DFT results

With r2SCAN+U, we obtain for PbNi(SeO3)2 (space group Cmc21, no. 36) a phonon entropy S_ph(50 K) of 29 J/(mol K), a phonon entropy S_ph(100 K) of 81 J/(mol K), a phonon entropy S_ph(200 K) of 174 J/(mol K), a phonon entropy S_ph(298 K) of 246 J/(mol K), a phonon entropy S_ph(600 K) of 397 J/(mol K) and a phonon entropy S_ph(1000 K) of 518 J/(mol K).

With r²SCAN, we obtain for Y2CS (space group R-3m, no. 166) a phonon entropy S_ph(50 K) of 5.2 J/(mol K), a phonon entropy S_ph(100 K) of 25.2 J/(mol K), a phonon entropy S_ph(200 K) of 67.6 J/(mol K), a phonon entropy S_ph(298 K) of 100.4 J/(mol K), a phonon entropy S_ph(600 K) of 165.6 J/(mol K) and a phonon entropy S_ph(1000 K) of 215.2 J/(mol K).

Calculations on K2AgAs (space group Cmcm) with r2SCAN+rVV10 yield a phonon entropy S_ph(50 K) of 29.2 J/(mol K), a phonon entropy S_ph(100 K) of 75.2 J/(mol K), a phonon entropy S_ph(200 K) of 136.8 J/(mol K), a phonon entropy S_ph(298 K) of 174.8 J/(mol K), a phonon entropy S_ph(600 K) of 243.6 J/(mol K) and a phonon entropy S_ph(1000 K) of 294.4 J/(mol K).

Calculations on La2Hf2O5Te2 (space group I4/mmm, no. 139) with r2SCAN+rVV10 yield a phonon entropy S_ph(50 K) of 34 J/(mol K), a phonon entropy S_ph(100 K) of 103 J/(mol K), a phonon entropy S_ph(200 K) of 224 J/(mol K), a phonon entropy S_ph(298 K) of 314 J/(mol K), a phonon entropy S_ph(600 K) of 488 J/(mol K) and a phonon entropy S_ph(1000 K) of 625 J/(mol K).

With r²SCAN, we obtain for SmAsO4 (space group I41/amd, no. 141) a phonon entropy S_ph(50 K) of 7.8 J/(mol K), a phonon entropy S_ph(100 K) of 31.2 J/(mol K), a phonon entropy S_ph(200 K) of 80.4 J/(mol K), a phonon entropy S_ph(298 K) of 120.6 J/(mol K), a phonon entropy S_ph(600 K) of 207.6 J/(mol K) and a phonon entropy S_ph(1000 K) of 279.6 J/(mol K).

Calculations on TlSmSe2 (space group R-3m, no. 166) with r2SCAN+rVV10 yield a phonon entropy S_ph(50 K) of 38.8 J/(mol K), a phonon entropy S_ph(100 K) of 86.8 J/(mol K), a phonon entropy S_ph(200 K) of 149.2 J/(mol K), a phonon entropy S_ph(298 K) of 187.6 J/(mol K), a phonon entropy S_ph(600 K) of 256.4 J/(mol K) and a phonon entropy S_ph(1000 K) of 307.2 J/(mol K).

With r²SCAN, we obtain for Sr3GdRhO6 (space group R-3c, no. 167) a phonon entropy S_ph(50 K) of 16 J/(mol K), a phonon entropy S_ph(100 K) of 68 J/(mol K), a phonon entropy S_ph(200 K) of 174 J/(mol K), a phonon entropy S_ph(298 K) of 258 J/(mol K), a phonon entropy S_ph(600 K) of 432 J/(mol K) and a phonon entropy S_ph(1000 K) of 569 J/(mol K).

With r2SCAN+rVV10, we obtain for BaSnTe2 (space group P21/c, no. 14) a phonon entropy S_ph(50 K) of 46.8 J/(mol K), a phonon entropy S_ph(100 K) of 98.8 J/(mol K), a phonon entropy S_ph(200 K) of 162.8 J/(mol K), a phonon entropy S_ph(298 K) of 201.6 J/(mol K), a phonon entropy S_ph(600 K) of 270.4 J/(mol K) and a phonon entropy S_ph(1000 K) of 321.6 J/(mol K).

Calculations on YInTeO6 (space group P-31c) with r²SCAN yield a phonon entropy S_ph(50 K) of 10.8 J/(mol K), a phonon entropy S_ph(100 K) of 41.4 J/(mol K), a phonon entropy S_ph(200 K) of 108.9 J/(mol K), a phonon entropy S_ph(298 K) of 169.2 J/(mol K), a phonon entropy S_ph(600 K) of 302.4 J/(mol K) and a phonon entropy S_ph(1000 K) of 411.3 J/(mol K).

With r2SCAN+rVV10, we obtain for ordered Mg0.5Zn0.5Te (space group I-42d, no. 122) a phonon entropy S_ph(50 K) of 13.4 J/(mol K), a phonon entropy S_ph(100 K) of 32.4 J/(mol K), a phonon entropy S_ph(200 K) of 60.2 J/(mol K), a phonon entropy S_ph(298 K) of 78.8 J/(mol K), a phonon entropy S_ph(600 K) of 112.6 J/(mol K) and a phonon entropy S_ph(1000 K) of 138.0 J/(mol K).

With r²SCAN, we obtain for EuCdB5O10 (space group P21/c) a phonon entropy S_ph(50 K) of 15 J/(mol K), a phonon entropy S_ph(100 K) of 53 J/(mol K), a phonon entropy S_ph(200 K) of 138 J/(mol K), a phonon entropy S_ph(298 K) of 218 J/(mol K), a phonon entropy S_ph(600 K) of 423 J/(mol K) and a phonon entropy S_ph(1000 K) of 612 J/(mol K).

With r2SCAN+U, we obtain for Mn2HfWO8 (space group Cmmm, no. 65) a phonon entropy S_ph(50 K) of 16 J/(mol K), a phonon entropy S_ph(100 K) of 54 J/(mol K), a phonon entropy S_ph(200 K) of 144 J/(mol K), a phonon entropy S_ph(298 K) of 223 J/(mol K), a phonon entropy S_ph(600 K) of 401 J/(mol K) and a phonon entropy S_ph(1000 K) of 546 J/(mol K).

Calculations on Ba3Al2N4 (space group Pnna, no. 52) with r²SCAN yield a phonon entropy S_ph(50 K) of 29.7 J/(mol K), a phonon entropy S_ph(100 K) of 78.3 J/(mol K), a phonon entropy S_ph(200 K) of 160.2 J/(mol K), a phonon entropy S_ph(298 K) of 225.9 J/(mol K), a phonon entropy S_ph(600 K) of 363.6 J/(mol K) and a phonon entropy S_ph(1000 K) of 473.4 J/(mol K).

With r²SCAN, we obtain for Ba2ZnN2 (space group I4/mmm, no. 139) a phonon entropy S_ph(50 K) of 24.0 J/(mol K), a phonon entropy S_ph(100 K) of 66.5 J/(mol K), a phonon entropy S_ph(200 K) of 129.0 J/(mol K), a phonon entropy S_ph(298 K) of 171.0 J/(mol K), a phonon entropy S_ph(600 K) of 252.5 J/(mol K) and a phonon entropy S_ph(1000 K) of 314.5 J/(mol K).

With r²SCAN, we obtain for RbLiF2 (space group C2/c) a phonon entropy S_ph(50 K) of 15.2 J/(mol K), a phonon entropy S_ph(100 K) of 41.6 J/(mol K), a phonon entropy S_ph(200 K) of 85.2 J/(mol K), a phonon entropy S_ph(298 K) of 116.8 J/(mol K), a phonon entropy S_ph(600 K) of 180.8 J/(mol K) and a phonon entropy S_ph(1000 K) of 230.4 J/(mol K).

Calculations on BiSiF7 (space group P21) with r²SCAN yield a phonon entropy S_ph(50 K) of 20.7 J/(mol K), a phonon entropy S_ph(100 K) of 62.1 J/(mol K), a phonon entropy S_ph(200 K) of 141.3 J/(mol K), a phonon entropy S_ph(298 K) of 205.2 J/(mol K), a phonon entropy S_ph(600 K) of 342.0 J/(mol K) and a phonon entropy S_ph(1000 K) of 451.8 J/(mol K).

With r2SCAN+rVV10, we obtain for ordered Hg0.25Cd0.75Se (space group P-43m, no. 215) a phonon entropy S_ph(50 K) of 20.2 J/(mol K), a phonon entropy S_ph(100 K) of 41.6 J/(mol K), a phonon entropy S_ph(200 K) of 71.2 J/(mol K), a phonon entropy S_ph(298 K) of 90.2 J/(mol K), a phonon entropy S_ph(600 K) of 124.4 J/(mol K) and a phonon entropy S_ph(1000 K) of 149.8 J/(mol K).

Calculations on ZnGa2SiAs4 (space group I-42m, no. 121) with r²SCAN yield a phonon entropy S_ph(50 K) of 24.8 J/(mol K), a phonon entropy S_ph(100 K) of 80.0 J/(mol K), a phonon entropy S_ph(200 K) of 176.8 J/(mol K), a phonon entropy S_ph(298 K) of 246.4 J/(mol K), a phonon entropy S_ph(600 K) of 379.2 J/(mol K) and a phonon entropy S_ph(1000 K) of 480.0 J/(mol K).

Calculations on ZrCuSi (space group Pnma) with r²SCAN yield a phonon entropy S_ph(50 K) of 4.5 J/(mol K), a phonon entropy S_ph(100 K) of 21.6 J/(mol K), a phonon entropy S_ph(200 K) of 56.1 J/(mol K), a phonon entropy S_ph(298 K) of 81.6 J/(mol K), a phonon entropy S_ph(600 K) of 131.1 J/(mol K) and a phonon entropy S_ph(1000 K) of 168.9 J/(mol K).

Calculations on CdGaSbTe (space group R3m, no. 160) with r2SCAN+rVV10 yield a phonon entropy S_ph(50 K) of 34.4 J/(mol K), a phonon entropy S_ph(100 K) of 76.0 J/(mol K), a phonon entropy S_ph(200 K) of 134.8 J/(mol K), a phonon entropy S_ph(298 K) of 172.8 J/(mol K), a phonon entropy S_ph(600 K) of 241.2 J/(mol K) and a phonon entropy S_ph(1000 K) of 291.6 J/(mol K).

Calculations on ullmannite-type BiIrSe with r²SCAN yield a phonon entropy S_ph(50 K) of 11.1 J/(mol K), a phonon entropy S_ph(100 K) of 37.5 J/(mol K), a phonon entropy S_ph(200 K) of 79.5 J/(mol K), a phonon entropy S_ph(298 K) of 107.4 J/(mol K), a phonon entropy S_ph(600 K) of 158.4 J/(mol K) and a phonon entropy S_ph(1000 K) of 196.2 J/(mol K).

Calculations on InSbSe2 (space group R-3m, no. 166) with r2SCAN+rVV10 yield a phonon entropy S_ph(50 K) of 38.0 J/(mol K), a phonon entropy S_ph(100 K) of 90.4 J/(mol K), a phonon entropy S_ph(200 K) of 154.4 J/(mol K), a phonon entropy S_ph(298 K) of 193.2 J/(mol K), a phonon entropy S_ph(600 K) of 262.4 J/(mol K) and a phonon entropy S_ph(1000 K) of 313.2 J/(mol K).

With r²SCAN, we obtain for MnInHfS3 (space group Cmcm, no. 63) a phonon entropy S_ph(50 K) of 36.0 J/(mol K), a phonon entropy S_ph(100 K) of 85.2 J/(mol K), a phonon entropy S_ph(200 K) of 162.6 J/(mol K), a phonon entropy S_ph(298 K) of 216.0 J/(mol K), a phonon entropy S_ph(600 K) of 316.8 J/(mol K) and a phonon entropy S_ph(1000 K) of 391.8 J/(mol K).

Calculations on RbDy2CuSe4 (space group Cmcm, no. 63) with r2SCAN+rVV10 yield a phonon entropy S_ph(50 K) of 48.0 J/(mol K), a phonon entropy S_ph(100 K) of 132.0 J/(mol K), a phonon entropy S_ph(200 K) of 251.2 J/(mol K), a phonon entropy S_ph(298 K) of 326.4 J/(mol K), a phonon entropy S_ph(600 K) of 464.0 J/(mol K) and a phonon entropy S_ph(1000 K) of 564.8 J/(mol K).

With r²SCAN, we obtain for M'-type YbTaO4 a phonon entropy S_ph(50 K) of 9.0 J/(mol K), a phonon entropy S_ph(100 K) of 32.4 J/(mol K), a phonon entropy S_ph(200 K) of 80.4 J/(mol K), a phonon entropy S_ph(298 K) of 121.8 J/(mol K), a phonon entropy S_ph(600 K) of 211.2 J/(mol K) and a phonon entropy S_ph(1000 K) of 283.8 J/(mol K).

With r2SCAN+rVV10, we obtain for tetragonal TmAgTe2 a phonon entropy S_ph(50 K) of 39.2 J/(mol K), a phonon entropy S_ph(100 K) of 89.2 J/(mol K), a phonon entropy S_ph(200 K) of 152.0 J/(mol K), a phonon entropy S_ph(298 K) of 190.8 J/(mol K), a phonon entropy S_ph(600 K) of 259.6 J/(mol K) and a phonon entropy S_ph(1000 K) of 310.4 J/(mol K).

With r²SCAN, we obtain for Sm2SiO4Se (space group Pbcm, no. 57) a phonon entropy S_ph(50 K) of 16.8 J/(mol K), a phonon entropy S_ph(100 K) of 53.6 J/(mol K), a phonon entropy S_ph(200 K) of 123.2 J/(mol K), a phonon entropy S_ph(298 K) of 178.4 J/(mol K), a phonon entropy S_ph(600 K) of 296.0 J/(mol K) and a phonon entropy S_ph(1000 K) of 392.8 J/(mol K).

With r²SCAN, we obtain for ordered Ge0.4375Si0.5625 (space group Pm, no. 6) a phonon entropy S_ph(50 K) of 1.8 J/(mol K), a phonon entropy S_ph(100 K) of 6.5 J/(mol K), a phonon entropy S_ph(200 K) of 16.2 J/(mol K), a phonon entropy S_ph(298 K) of 24.1 J/(mol K), a phonon entropy S_ph(600 K) of 40.0 J/(mol K) and a phonon entropy S_ph(1000 K) of 52.4 J/(mol K).

With r2SCAN+rVV10, we obtain for Ag3TaSe2S2 (space group Cmm2, no. 35) a phonon entropy S_ph(50 K) of 65.6 J/(mol K), a phonon entropy S_ph(100 K) of 138.4 J/(mol K), a phonon entropy S_ph(200 K) of 245.6 J/(mol K), a phonon entropy S_ph(298 K) of 317.6 J/(mol K), a phonon entropy S_ph(600 K) of 452.8 J/(mol K) and a phonon entropy S_ph(1000 K) of 553.6 J/(mol K).

With r2SCAN+rVV10, we obtain for hexagonal CsCdBr3 a phonon entropy S_ph(50 K) of 63.0 J/(mol K), a phonon entropy S_ph(100 K) of 129.0 J/(mol K), a phonon entropy S_ph(200 K) of 209.0 J/(mol K), a phonon entropy S_ph(298 K) of 257.5 J/(mol K), a phonon entropy S_ph(600 K) of 344.0 J/(mol K) and a phonon entropy S_ph(1000 K) of 407.5 J/(mol K).

With r²SCAN, we obtain for ScP3O9 (space group Cc, no. 9) a phonon entropy S_ph(50 K) of 16 J/(mol K), a phonon entropy S_ph(100 K) of 52 J/(mol K), a phonon entropy S_ph(200 K) of 131 J/(mol K), a phonon entropy S_ph(298 K) of 202 J/(mol K), a phonon entropy S_ph(600 K) of 369 J/(mol K) and a phonon entropy S_ph(1000 K) of 517 J/(mol K).

Calculations on Ba2AlGeP (space group P21/m, no. 11) with r2SCAN+rVV10 yield a phonon entropy S_ph(50 K) of 32.0 J/(mol K), a phonon entropy S_ph(100 K) of 80.0 J/(mol K), a phonon entropy S_ph(200 K) of 148.5 J/(mol K), a phonon entropy S_ph(298 K) of 194.0 J/(mol K), a phonon entropy S_ph(600 K) of 278.0 J/(mol K) and a phonon entropy S_ph(1000 K) of 341.0 J/(mol K).